Calculated properties

DFT (r2SCAN) predicts that orthorhombic Ba2Cu2O5 (Pna2_1) (calculated at 600 K) has a frequency below which heat is carried (50%) of 33 cm-1 and a frequency below which heat is carried (90%) of 117 cm-1.
DFT (r2SCAN) predicts that orthorhombic Ta3N5 (calculated at 300 K) has a frequency below which heat is carried (50%) of 62 cm-1 and a frequency below which heat is carried (90%) of 183 cm-1.
DFT (r2SCAN) gives Li2CaHfF8 (I-4) (at 600 K) a frequency below which heat is carried (50%) of 50 cm-1 and a frequency below which heat is carried (90%) of 180 cm-1.
DFT (r2SCAN) predicts that triclinic Cd2B2O5 (P-1) (calculated at 300 K) has a frequency below which heat is carried (50%) of 45 cm-1 and a frequency below which heat is carried (90%) of 149 cm-1.
DFT (r2SCAN) gives orthorhombic AgPtRhO4 (Imma) (calculated at 300 K) a frequency below which heat is carried (50%) of 67 cm-1 and a frequency below which heat is carried (90%) of 267 cm-1.
DFT (r2SCAN) predicts that matlockite-type BaHCl (calculated at 300 K) has a frequency below which heat is carried (50%) of 57 cm-1 and a frequency below which heat is carried (90%) of 104 cm-1.
DFT (r2SCAN) predicts that monoclinic FeTh2S5 (C2/c) (calculated at 600 K) has a frequency below which heat is carried (50%) of 39 cm-1 and a frequency below which heat is carried (90%) of 101 cm-1.
DFT (r2SCAN) gives rhombohedral CaPd(CO3)2 (R-3) (calculated at 300 K) a frequency below which heat is carried (50%) of 65 cm-1 and a frequency below which heat is carried (90%) of 168 cm-1.
DFT (r2SCAN) predicts that monoclinic SrSi7N10 (Pc) (calculated at 600 K) has a frequency below which heat is carried (50%) of 299 cm-1 and a frequency below which heat is carried (90%) of 606 cm-1.
DFT (r2SCAN) gives rhombohedral TlYbS2 (R-3m) (calculated at 300 K) a frequency below which heat is carried (50%) of 60 cm-1 and a frequency below which heat is carried (90%) of 120 cm-1.
r2SCAN+U gives Mn2In2O7 (Fd-3m) (at 300 K) a frequency below which heat is carried (50%) of 72 cm-1 and a frequency below which heat is carried (90%) of 380 cm-1.
DFT (r2SCAN) predicts that L10 NiPt (P4/mmm) (at 300 K) has a frequency below which heat is carried (50%) of 80 cm-1 and a frequency below which heat is carried (90%) of 146 cm-1.
DFT (r2SCAN) predicts that monoclinic Y2RuO6 (P2_1/c) (calculated at 600 K) has a frequency below which heat is carried (50%) of 50 cm-1 and a frequency below which heat is carried (90%) of 197 cm-1.
DFT (r2SCAN) predicts that monoclinic Ba3B6O11(OH)2 (Pc) (calculated at 600 K) has a frequency below which heat is carried (50%) of 75 cm-1 and a frequency below which heat is carried (90%) of 655 cm-1.